Simulation summary

crystal  symmetry  theory  heat of formation [eV per atom]
Br$_{8}$Mn$_{2}$Tl$_{3}$  C2/m  r2SCAN+U+rVV10  -0.9
CaH$_{6}$Si  R$\bar{3}$  PBEsol  -0.2